DFT results

| formula | space group | case | experimental value | method | result |
|---|---|---|---|---|---|
| CaPbF4 | P4/mmm | - | - | DFT-r2SCAN | linear CTE α_avg (300 K) 19.41 ppm/K; Grüneisen parameter at 300 K 1.962; Cp(300 K) 141.12 J/(mol K); standard entropy at 298.15 K 174.72 J/(mol K) |
| Rh2SiBi | Pmc2_1 | - | - | DFT-r2SCAN | formation energy relative to the convex hull 219 meV/atom; energy of cohesion 4.86 eV/atom; DOS at EF 0.20 per eV per atom; Sommerfeld constant without mass enhancement 1.88 mJ/(mol K²); density 10.44 g/cm3; formation energy E_f calculated with spin–orbit coupling (SOC) -0.358 eV/atom |
| Ca5Ir2Zn5 | C2/m | - | - | DFT-r2SCAN | formation energy relative to the convex hull 79 meV/atom; energy of cohesion 3.00 eV/atom; DOS at EF 0.46 per eV per atom; Sommerfeld constant without mass enhancement 13.0 mJ/(mol K²); density 5.41 g/cm3; formation energy E_f calculated with spin–orbit coupling (SOC) -0.316 eV/atom |
| Y2Co5P2 | P4/mmm | (001) in-plane biaxial strain of +1.5% | - | PBEsol+DMFT | Sommerfeld coefficient γ 28.449 mJ/(mol K²) |
| Zn3Sb2 (trizinc diantimonide) | C2/m | - | - | r2SCAN+rVV10 | constant-volume heat capacity at 50 K 58.5 J/(mol K); constant-volume heat capacity at 100 K 94.5 J/(mol K); constant-volume heat capacity at 200 K 115.0 J/(mol K); constant-volume heat capacity at 298 K 120.0 J/(mol K); constant-volume heat capacity at 600 K 123.5 J/(mol K); constant-volume heat capacity at 1000 K 124.5 J/(mol K) |
| Zr2CuGa3 | Fmmm | - | - | DFT-r2SCAN | formation energy relative to the convex hull 20 meV/atom; energy of cohesion 4.54 eV/atom; DOS at EF 0.34 per eV per atom; Sommerfeld constant without mass enhancement 4.86 mJ/(mol K²); density 7.46 g/cm3 |
| LiTcBr6 | C2/m | - | - | r2SCAN+rVV10 | formation energy relative to the convex hull 87 meV/atom; energy of cohesion 2.86 eV/atom; DOS at EF 0.52 per eV per atom; Sommerfeld constant without mass enhancement 9.76 mJ/(mol K²); density 4.55 g/cm3 |
| Fe14ZnGe | Cmmm | - | - | DFT-r2SCAN | formation energy relative to the convex hull 23 meV/atom; energy of cohesion 4.43 eV/atom; DOS at EF 0.47 per eV per atom; Sommerfeld constant without mass enhancement 17.8 mJ/(mol K²); density 7.99 g/cm3 |
| TiTa4B6 | Cmmm | - | - | DFT-r2SCAN | formation energy relative to the convex hull 12 meV/atom; energy of cohesion 7.63 eV/atom; DOS at EF 0.18 per eV per atom; Sommerfeld constant without mass enhancement 4.7 mJ/(mol K²); density 12.02 g/cm3; formation energy E_f calculated with spin–orbit coupling (SOC) -0.939 eV/atom |
| V7Rh | I4/mmm | - | - | PBEsol+DMFT | Sommerfeld coefficient γ 20.520 mJ/(mol K²) |
| RbV3Sb5 | P6/mmm | - | - | r2SCAN+rVV10 | formation energy relative to the convex hull 6 meV/atom; energy of cohesion 3.61 eV/atom; DOS at EF 0.33 per eV per atom; Sommerfeld constant without mass enhancement 6.93 mJ/(mol K²); density 5.93 g/cm3; formation energy E_f calculated with spin–orbit coupling (SOC) -0.320 eV/atom |
| RhPtGa | Pnma | - | - | DFT-r2SCAN | formation energy relative to the convex hull 0.0 meV/atom; energy of cohesion 5.20 eV/atom; DOS at EF 0.51 per eV per atom; Sommerfeld constant without mass enhancement 3.60 mJ/(mol K²); density 14.24 g/cm3; formation energy E_f calculated with spin–orbit coupling (SOC) -0.531 eV/atom |
| FeCoAlSi | Pmmm | - | - | DFT-r2SCAN | formation energy relative to the convex hull 22 meV/atom; energy of cohesion 4.81 eV/atom; DOS at EF 0.13 per eV per atom; Sommerfeld constant without mass enhancement 1.28 mJ/(mol K²); density 6.61 g/cm3 |
| Sr3Rh4Pb13 | Pm-3n | - | - | DFT-r2SCAN | formation energy relative to the convex hull 0.0 meV/atom; energy of cohesion 3.56 eV/atom; DOS at EF 0.46 per eV per atom; Sommerfeld constant without mass enhancement 21.8 mJ/(mol K²); density 10.56 g/cm3; formation energy E_f calculated with spin–orbit coupling (SOC) -0.375 eV/atom |
| wurtzite manganous oxide (MnO) | - | - | MnO (manganosite, Fm-3m): standard entropy 59.7 J/(mol K) (298 K) | r2SCAN+U | vibrational entropy at 50 K 4.8 J/(mol K); vibrational entropy at 100 K 14.4 J/(mol K); vibrational entropy at 200 K 32.6 J/(mol K); vibrational entropy at 298 K 47.6 J/(mol K); vibrational entropy at 600 K 79.0 J/(mol K); vibrational entropy at 1000 K 103.6 J/(mol K) |
| Y5Sb4S | I4/m | - | - | r2SCAN+rVV10 | formation energy relative to the convex hull 23 meV/atom; energy of cohesion 5.16 eV/atom; DOS at EF 0.21 per eV per atom; Sommerfeld constant without mass enhancement 5.0 mJ/(mol K²); density 5.75 g/cm3; formation energy E_f calculated with spin–orbit coupling (SOC) -1.564 eV/atom |
| TaNb2C2 | R-3m | - | - | PBEsol+DMFT | Sommerfeld coefficient γ 4.315 mJ/(mol K²) |
| La2MgNi3As4 | P-4m2 | - | - | DFT-r2SCAN | formation energy relative to the convex hull 73 meV/atom; energy of cohesion 4.43 eV/atom; DOS at EF 0.38 per eV per atom; Sommerfeld constant without mass enhancement 8.9 mJ/(mol K²); density 7.11 g/cm3 |
| Ni2Se3(0001) surface | R-3c | 7.8 Å thick film | - | PBEsol+DMFT | Sommerfeld coefficient γ 12.465 mJ/(mol K²) |
| In2SnS | I-42d | - | - | PET-OMAD-S (machine-learned potential) | lowest zone-centre optic mode frequency (negative when imaginary) 37.67 1/cm; linear CTE α_avg (300 K) 4.545 ppm/K; Grüneisen parameter at 300 K 0.445; Cp(300 K) 95.80 J/(mol K); standard entropy at 298.15 K 171.20 J/(mol K) |
| Y2MgIrO6 | P2_1/c | - | - | DFT-r2SCAN | vibrational entropy at 50 K 10 J/(mol K); vibrational entropy at 100 K 44 J/(mol K); vibrational entropy at 200 K 122 J/(mol K); vibrational entropy at 298 K 191 J/(mol K); vibrational entropy at 600 K 342 J/(mol K); vibrational entropy at 1000 K 464 J/(mol K) |
| Mg2Zr2Mn | I4/mmm | -3% [110] uniaxial strain, lateral dimensions fixed | - | PBEsol+DMFT | Sommerfeld coefficient γ 10.095 mJ/(mol K²) |
| Y2RhIrSi4 | Amm2 | - | - | DFT-r2SCAN | formation energy relative to the convex hull 31 meV/atom; energy of cohesion 5.93 eV/atom; DOS at EF 0.40 per eV per atom; Sommerfeld constant without mass enhancement 7.60 mJ/(mol K²); density 6.83 g/cm3; formation energy E_f calculated with spin–orbit coupling (SOC) -0.992 eV/atom |
| Sr2Au4SnSi3 | P-4m2 | - | - | DFT-r2SCAN | formation energy relative to the convex hull 44 meV/atom; energy of cohesion 3.96 eV/atom; DOS at EF 0.34 per eV per atom; Sommerfeld constant without mass enhancement 8.0 mJ/(mol K²); density 9.13 g/cm3; formation energy E_f calculated with spin–orbit coupling (SOC) -0.526 eV/atom |
| CaCuMg14O16 | Pmmm | - | - | DFT-r2SCAN | constant-volume heat capacity at 50 K 22 J/(mol K); constant-volume heat capacity at 100 K 157 J/(mol K); constant-volume heat capacity at 200 K 451 J/(mol K); constant-volume heat capacity at 298 K 602 J/(mol K); constant-volume heat capacity at 600 K 739 J/(mol K); constant-volume heat capacity at 1000 K 778 J/(mol K) |
| TiZrSn2Sb2 | P4mm | - | - | PBEsol+DMFT | Sommerfeld coefficient γ 7.356 mJ/(mol K²) |
| Hf3IrSi3 | C2/m | - | - | DFT-r2SCAN | formation energy relative to the convex hull 44 meV/atom; energy of cohesion 6.69 eV/atom; DOS at EF 0.42 per eV per atom; Sommerfeld constant without mass enhancement 6.93 mJ/(mol K²); density 11.6 g/cm3; formation energy E_f calculated with spin–orbit coupling (SOC) -0.944 eV/atom |
| MnPt12Sb3 | P4/mmm | - | - | DFT-r2SCAN | formation energy relative to the convex hull 88 meV/atom; energy of cohesion 5.18 eV/atom; DOS at EF 0.41 per eV per atom; Sommerfeld constant without mass enhancement 15.2 mJ/(mol K²); density 17.62 g/cm3; formation energy E_f calculated with spin–orbit coupling (SOC) -0.208 eV/atom |
| Sr2OTe | P4/nmm | - | - | r2SCAN+rVV10 | constant-volume heat capacity at 50 K 37.6 J/(mol K); constant-volume heat capacity at 100 K 65.2 J/(mol K); constant-volume heat capacity at 200 K 86.0 J/(mol K); constant-volume heat capacity at 298 K 92.8 J/(mol K); constant-volume heat capacity at 600 K 98.0 J/(mol K); constant-volume heat capacity at 1000 K 99.2 J/(mol K) |
| loellingite iron diarsenide (FeAs2) | - | - | standard entropy 80.06 J/(mol K) (loellingite, 298 K) | DFT-r2SCAN | vibrational entropy at 50 K 3.0 J/(mol K); vibrational entropy at 100 K 17.1 J/(mol K); vibrational entropy at 200 K 50.1 J/(mol K); vibrational entropy at 298 K 75.6 J/(mol K); vibrational entropy at 600 K 124.8 J/(mol K); vibrational entropy at 1000 K 162.6 J/(mol K) |
| Mg2Co3MnS8 | R-3m | - | - | DFT-r2SCAN | formation energy relative to the convex hull 99 meV/atom; energy of cohesion 4.00 eV/atom; DOS at EF 0.22 per eV per atom; Sommerfeld constant without mass enhancement 7.4 mJ/(mol K²); density 3.69 g/cm3 |
| Mg3Ag4In2Ga2 | P-3m1 | - | - | DFT-r2SCAN | formation energy relative to the convex hull 62 meV/atom; energy of cohesion 2.56 eV/atom; DOS at EF 0.33 per eV per atom; Sommerfeld constant without mass enhancement 8.6 mJ/(mol K²); density 6.56 g/cm3 |